Calculated properties

Q: What does r2SCAN+rVV10 give for ordered HgSe0.8S0.2 in R3m?
A: The formation energy is -0.2 eV/atom.

Q: What does r2SCAN+rVV10 give for Sr2RhP in R3m?
A: The unscreened plasma energy of free electrons is 3.56 eV, the least unscreened plasma energy over polarisations is 0.55 eV, the lowest plasmon is 11.37 eV, the plasmonic quality −ε1/ε2 at 633 nm is 0.24, the sunlight absorbed by an opaque piece is 46 % and the daylight through a 10 nm film is 53 %.

Task: estimate the PBEsol on HSE06 bands + spin-orbit coupling result for conduction-band electrons in rock-salt PbSe in Fm-3m (remark: The mobility isn't shown to be converged with the carriers' mesh of wavevectors; HSE06's gap is hardly wider than PBEsol's, or is narrower, as it can be where PBEsol inverts the bands. The scattering would then be that of the wrong states, so the values are doubtful).
Answer: drift mobility at 300 K 1600 cm²/(V s), weighted mobility at 300 K 190 cm²/(V s), diffusion coefficient at 300 K 41 cm²/s, momentum relaxation time at 300 K 82 fs, conductivity mass at 300 K 0.092 m_e and density of states mass of all valleys at 300 K 0.25 m_e

Task: estimate the a dielectric-dependent hybrid + spin-orbit coupling result for the β-Al0.25In0.25Ga1.5O3/β-Ga2O3 heterojunction, (−201) orientation, at the in-plane lattice constant of β-Al0.25In0.25Ga1.5O3 (remark: this method failed a lab check: barrier for holes).
Answer: hole barrier from the first layer into the second 0.076 eV

Q: What does DFT-r2SCAN give for a Cl substitutional on O (next to 1 Co, 1 Cu and 2 Ni) in CuCoNiO4 in Imma (on 1 of 16 sublattice sites)?
A: The lattice constant a is 5.739 Å, the lattice constant b is 5.868 Å, the lattice constant c is 8.099 Å, the mean distance from the doped site to its 4 nearest neighbours is 2.241 Å and the change in volume per atom is 4.682 %.

Task: estimate the r2SCAN with HSE06 band edges result for a C substitutional on N in Zn2GeSiN4 in P2_1 (lattice site 2a (0.44 0.87 0.39), host decomposition products as atomic reservoirs).
Answer: formation energy with Fermi level at valence band top (charge +3) 2.12 eV, formation energy with Fermi level at valence band top (charge +2) 3.12 eV, formation energy with Fermi level at valence band top (charge +1) 2.27 eV, formation energy with Fermi level at valence band top (charge 0) 2.71 eV and formation energy with Fermi level at valence band top (charge -1) 4.51 eV

Task: estimate the DFT-r2SCAN result for LaCeSi in I4/mmm.
Answer: electrons per atom (filled shells, Ce 4f) 1.1, band centre from the Fermi level (filled shells, Ce 4f) -0.51 eV, electrons per atom (filled shells, Si 3p) 2.9 and band centre from the Fermi level (filled shells, Si 3p) -1.62 eV

Task: estimate the r2SCAN+rVV10 result for R-3m Bi(01-12) on I-4 Ni3P(101).
Answer: work of separation 1.81 J/m², shortest distance across 2.65 Å and contact potential -0.973 eV

Q: What does r2SCAN+U give for CuCr2O6 in P-1?
A: The shear modulus is 36.7 GPa, the Young's modulus is 90.1 GPa, the Poisson ratio is 0.23, the density is 3.99 g/cm³, the hydrostatic bulk modulus is 44.4 GPa and the universal anisotropy index is 2.6.

Q: What does B3LYP give for Bi5GaSi6O21 in C2?
A: The formation energy is -2.2 eV/atom.

Q: What does DFT-r2SCAN give for Pd6AuIn in C2/m?
A: The electrons per atom (filled shells, In 5p) is 1.9 and the band centre from the Fermi level (filled shells, In 5p) is -3.61 eV.

Task: estimate the r2SCAN+rVV10 result for Rb2H2Se in C2/c.
Answer: electrons per atom (filled shells, Rb 4p) 6.0, band centre from the valence band top (filled shells, Rb 4p) -10.78 eV, electrons per atom (filled shells, H 1s) 1.0, band centre from the valence band top (filled shells, H 1s) -7.28 eV, electrons per atom (filled shells, Se 4p) 5.4 and band centre from the valence band top (filled shells, Se 4p) -0.28 eV

Q: What does r2SCAN+rVV10 shifted to the HSE06 gap give for K3FeAs2 in Ibam?
A: The theoretical onset above band gap is 0.26 eV, the onset of direct absorption at 10 per μm is 1.84 eV, the direct absorption at 589 nm is 27 per μm and the efficiency of an ideal solar cell 0.5 μm thick by direct absorption is 24.8 %.

Task: estimate the DFT-r2SCAN result for Zr5Ga4 in P6_3/mcm.
Answer: density 6.97 g/cm³

Task: estimate the r2SCAN+rVV10 result for Rb2UPu2S6 in C2/m.
Answer: energy above hull 15 meV/atom, cohesive energy 4.95 eV/atom and density 5.38 g/cm³

Q: What does DFT-PBEsol give for TiTaC2 in P4mm?
A: The resistivity at 300 K is 16 μΩ cm.

Task: estimate the DFT-r2SCAN result for La2RhAgGa in P2_1/m.
Answer: nearest neighbours (Rh–Ga) 2.48 Å, nearest neighbours (Ag–Ga) 2.68 Å and nearest neighbours (La–Rh) 2.88 Å

Task: estimate the r2SCAN+U+rVV10 result for InVI2F in P4/mmm.
Answer: field gradient Vzz (In) -0.047 ×10²¹ V/m², field gradient's asymmetry (In) 0.00, quadrupole coupling size (In) 0.883 MHz, highest NQR line (In) 0.147 MHz, field gradient Vzz (V) -7.97 ×10²¹ V/m² and field gradient's asymmetry (V) 0.00

Q: What does DFT-r2SCAN give for Na3Cu3As2 in R-3m?
A: The electron mass (in the ab plane) is 0.13 m_e and the electron mass (along c) is 1.4 m_e.

Q: What does r2SCAN shifted to the HSE06 gap give for RbCuPdSe5 in P21/m?
A: The theoretical onset above band gap is 0.08 eV, the onset of direct absorption at 10 per μm is 2.05 eV, the direct absorption at 589 nm is 13 per μm and the efficiency of an ideal solar cell 0.5 μm thick by direct absorption is 24.6 %.

Task: estimate the DFT-r2SCAN result for ScAg8In2 in C2/m.
Answer: interband ε2 (0.5 eV) 93, interband ε2 (0.75 eV) 70, interband ε2 (1 eV) 52, interband ε2 (1.25 eV) 38, interband ε2 (1.5 eV) 32 and interband ε2 (2 eV) 22

Task: estimate the DFT-HSE06 result for BaScSn in P4/nmm.
Answer: lowest optical phonon at the zone centre (negative if imaginary) 71.11 cm⁻¹

Q: What does DFT-r2SCAN give for BaCuSi2P3 in P2_1/m (absolute temperature 300 K)?
A: The cubic forces at classical thermal displacements percent of harmonic is 19, the four phonon percent of heat carrying phonons scattering is 15 and the tunnelling percent of conductivity is 5.

Q: What does r2SCAN with HSE06 band edges give for a Mg substitutional on La in La2Zn2O5 in Pnma?
A: The transition level above valence band (0/-1) is 0.02 eV and the transition level below conduction band (0/-1) is 3.38 eV.